First-principles data

| crystal | symmetry | functional | magnetic moment per atom [μ_B/atom] |
|---|---|---|---|
| RhFeMn2 | #119 | r²SCAN | 0.81 |
| V3ZnO8 | #45 | r2SCAN+U | 0.08 |